First-principles data

When C8H10K2N2Zn [C2/c] is calculated with r²SCAN and r²SCAN+rVV10, the ωLO,max is 3531 cm-1.